| crystal | symmetry | system | method | remark | result | experiment |
|---|---|---|---|---|---|---|
| cubic BAs | F-43m | holes | PBEsol on HSE06 bands with spin–orbit coupling | - | total DOS mass md* at room temperature 0.55 m0; effective DOS at room temperature 1.0 ×10¹⁹ per cm³; modeled Seebeck coefficient at a carrier concentration of 1 × 10¹⁸ cm⁻³ and 300 K 360 uV/K; modeled (S²σ)_max at room temperature 100 μW/(cm K²); clamped-ion dielectric permittivity ε(∞) 8.80; static dielectric constant 8.9 | - |
| La2O2(SeO4) | C2/c | - | DFT-r2SCAN | - | gravimetric heat capacity at constant volume (298 K) 0.386 J/g·K | - |
| Ag2Mn3S6 | C2/m | 300 K | DFT-r2SCAN | - | phonon frequency below which 50% of the heat is carried for a grain size of 100 nm 115 cm^-1; phonon frequency below which 90% of the heat is carried for a grain size of 100 nm 257 cm^-1 | - |
| Mg2V2O7 | P-1 | O vacancy, site 2i at 0.32 0.26 0.23 | DFT-HSE06 | further charges may be stable | E_ZPL (hole capture, initial charge +1) 2.44 eV; dFC (hole capture, initial charge state +1) 1.50 eV; mean phonon energy Eph for capture of a hole by the +1 charge state 86 meV; lower bound to the Huang-Rhys S factor for hole capture at a centre in charge state +1 17.4; PL band maximum ħω_max for radiative capture of a VBM hole in charge state +1 0.94 eV; photoluminescence linewidth at room temperature for recombination of a valence-band hole with the defect in charge state +1 0.88 eV | - |
| Ba2CoB2O6 | R-3m | - | MACE-MPA-0 (machine-learned potential) | - | atomic volume 13.2 Å³/atom | - |
| Bi2MgO5 | Pbca | vacant Mg site, at the chemical potentials of the host's decomposition phases | r²SCAN with HSE06 band edges | further charges may be stable | defect formation energy of the +3 charge state for EF at the valence band edge 0.05 eV; defect formation energy of the +2 charge state for EF at the valence band edge 1.01 eV; defect formation energy of the +1 charge state for EF at the valence band edge 2.09 eV; defect formation energy of the 0 charge state for EF at the valence band edge 2.67 eV; defect formation energy of the -1 charge state for EF at the valence band edge 3.79 eV; defect formation energy of the -2 charge state for EF at the valence band edge 4.86 eV | - |
| Sc5Ti | Cmmm | - | DFT-r2SCAN | - | scandium 3d occupation number per atom 1.9; normalized first moment of the occupied Sc 3d projected density of states about EF -1.01 eV; titanium 3d occupation number per atom 2.8; normalized first moment of the occupied Ti 3d projected density of states about EF -1.06 eV | - |
| rhombohedral MoS2 | - | S-site F, site at 0 0 0.42, multiplicity 3, Wyckoff letter a | DD-RSH-CAM | - | (0/1+) thermodynamic transition level above the valence band edge 0.52 eV; (0/1+) thermodynamic transition level below the conduction band edge 0.82 eV | - |
| CrMo2Co6Zn3 | Cmmm | lattice parameters set to CrMo2Ir6Zn3 values | SevenNet-l3i5 (machine-learned potential) | - | lowest q = 0 optical phonon frequency ν_opt (minus sign if imaginary) 39.15 cm^-1 | - |
| Mn2AsTe | P-6m2 | - | DFT-r2SCAN | metallic, and in good metals electrons carry most of the heat | B/G 2.93; P-wave velocity VP 3.88 km s⁻¹; vt 1.88 km s⁻¹; mean acoustic wave velocity 2.11 km s⁻¹; ΘD 229 K; minimum phonon thermal conductivity 0.56 W m⁻¹ K⁻¹ | - |
| Mg5Pt4Cu | P4/mmm | - | DFT-r2SCAN | - | ε2^inter(0.5 eV) 75; ε2^inter(0.75 eV) 37; ε2^inter(1 eV) 26; ε2^inter(1.25 eV) 23; ε2^inter(1.5 eV) 20; ε2^inter(2 eV) 15 | - |
| Sr2GaSnN3 | P21/c | - | DFT-r2SCAN | - | atomic volume 16.4 Å³/atom | - |
| Ti2Ir2BiAs | Pm | Ti vacancy, site 1b at 0.61 0.5 0.88 | DD-RSH-CAM | further charges may be stable | (0/1+) thermodynamic transition level above the valence band edge 0.16 eV; (0/1+) thermodynamic transition level below the conduction band edge 0.86 eV; (1-/0) thermodynamic transition level above the valence band edge 0.18 eV; (1-/0) thermodynamic transition level below the conduction band edge 0.84 eV; (2-/1-) thermodynamic transition level above the valence band edge 0.24 eV; (2-/1-) thermodynamic transition level below the conduction band edge 0.78 eV | - |
| Cs2TcCl2F4 | C2/m | - | r²SCAN+rVV10 shifted to the HSE06 gap | - | principal index of refraction at λ = 589 nm with vibration direction 45° from c 1.63; refractive index along the b axis at 589 nm 1.66; refractive index for 589 nm light polarised at an angle of 41° to the a-axis 1.82 | - |
| NaBi | P4/mmm | - | r²SCAN+rVV10 | - | ρ_calc 6.97 g/cm^3; formation energy with respect to competing phases -53 meV/atom; atomisation energy per atom 2.23 eV per atom; DOS at the Fermi level 0.34 per eV per atom | density 6.65 g/cm³ (X-ray) |
| In3GaAlSb5 | Imm2 | - | DFT-r2SCAN | - | theoretical direct band gap 0.340 eV | - |
| h-GaTe | - | Te-site Br, at the chemical potential limit most favorable to the defect | r²SCAN+rVV10 with HSE06 band edges | - | formation energy with the Fermi level at midgap 1.09 eV | - |
| Na3Eu(CO3)3 | Ama2 | - | DFT-r2SCAN | - | elastic stiffness constant C11 135 GPa; elastic stiffness constant C12 34.8 GPa; elastic stiffness constant C13 42.0 GPa; elastic stiffness constant C22 124 GPa; elastic stiffness constant C23 41.6 GPa; elastic stiffness constant C33 73.5 GPa | - |
| TiO | P-62m | Ti-site Gd (6-fold site), site fraction 1/18 | DFT-PBEsol | - | density of states N(E) averaged over approximately EF ± 0.4 eV 0.164 states/eV per atom; spin polarisation in the vicinity of the Fermi level -2.45 %; total spin moment per cell 6.91 μ_B; maximum site-projected spin moment 6.777 μ_B | - |
| CsAgAcBr5 | C2/c | - | r²SCAN+rVV10 | - | actinium 5f band centre (filled states only, valence band top at zero) -1.52 eV; bromine 4p occupation number per atom 5.5; bromine 4p band centre (filled states only, valence band top at zero) -1.72 eV | - |
| BeZnTe2 | R3m | +2.4% biaxial strain in the (0001) plane | DFT-r2SCAN | - | out-of-plane strain ε⊥ for the (0001) orientation -1.124 % | - |
| Sr2BiFeO6 | P21/c | - | r²SCAN+U | - | magnitude of the spin contribution to the iron magnetic moment in the presence of SOC 3.95 μ_B | - |
| MgBeO2 | Pna21 | Be on the Mg site | r²SCAN with HSE06 band edges | - | ZPL energy for electron capture by the +1 charge state 5.47 eV; E_rel (e⁻ capture at q = +1) 2.04 eV; average vibrational quantum for electron capture by a centre of charge +1 72 meV; lower bound on the Huang–Rhys factor S for electron capture in charge state +1 28.3; classical nonradiative multiphonon (NMP) barrier for electron capture in charge state +1 1.44 eV; vertical emission energy for radiative electron capture by the +1 state 3.43 eV | - |
| PdNiGe | P4/nmm | +1.5% axial strain in the [110] direction | rev-vdW-DF2 | - | density of states N(E) averaged over approximately EF ± 0.2 eV 0.186 states/eV per atom; strain energy 1.699 meV/atom; tension-positive uniaxial stress 2.544 GPa | - |
| CuAuSi | Fmmm | - | DFT-r2SCAN | - | ε2^inter(3 eV) 14; ε2^inter(5 eV) 7.0 | - |
| cubic Dy2O3 | - | Ru at an interstitial site | DFT-HSE06 | further charges may be stable; 4f levels left out | (0/1+) thermodynamic transition level above the valence band edge 4.40 eV; (0/1+) thermodynamic transition level below the conduction band edge 1.09 eV; (2-/0) thermodynamic transition level above the valence band edge 4.70 eV; (2-/0) thermodynamic transition level below the conduction band edge 0.79 eV | - |
| Sm2O2Te(103)/InP(110) | - | - | r²SCAN+rVV10 | - | separation work 0.743 J/m²; shortest film–substrate distance 2.28 angstrom; dipole-induced potential shift at the interface -1.16 eV | - |
| Ta4ZnGeC2 | P-6m2 | - | DFT-r2SCAN | - | germanium 4p occupation number per atom 2.9; normalized first moment of the occupied Ge 4p projected density of states about EF -3.73 eV; carbon 2p occupation number per atom 3.3; normalized first moment of the occupied C 2p projected density of states about EF -5.22 eV | - |
| Ti5VRh6 (001) surface | Immm | 12.1 Å thick | BEEF-vdW | doubtful: it includes the strain energy of another functional's geometry | E_surf 2.11 J/m² | - |
| Ba3Ga2N4 | Pnna | 300 K | DFT-r2SCAN | - | median vg (heat carriers, highest-κ direction) 2.0 km s⁻¹; median τ of heat-carrying phonons along the κ_max direction 2.0 ps | - |
| Cr2TiTe4 | C2/m | - | r²SCAN+rVV10 | - | chromium 3d occupation number per atom 4.9; normalized first moment of the occupied Cr 3d projected density of states about EF -2.41 eV; titanium 3d occupation number per atom 2.9; normalized first moment of the occupied Ti 3d projected density of states about EF -1.87 eV; tellurium 5s occupation number per atom 1.8; normalized first moment of the occupied Te 5s projected density of states about EF -11.69 eV | - |
| TaNb5W4Al2 | I4mm | - | PET-OMat-S (machine-learned potential) | - | bulk modulus 192 GPa | - |